Formula	Space group	Functional	Result
Pt3Cu2	R-3m, #166	PET-OMAD-S (machine-learned potential)	shear modulus (Hill average) 77.74 GPa; Young's modulus (Hill average) 208.6 GPa; elastic constant C11 381.9 GPa; elastic constant C12 163.6 GPa; elastic constant C13 142.7 GPa; elastic constant C33 326.9 GPa
BaMgGa2Al2	P-3m1, #164	r²SCAN	states at the Fermi level 0.49 per eV per atom